Computed values

MgZr₂N (R-3m), isolated Sc impurity
functional: DFT (r2SCAN)
dilute heat of solution of Sc: -0.54 eV
Sc dissolution enthalpy under solute-saturated conditions: 0.01 eV
lattice volume change per dissolved scandium atom: -1.0 Å^3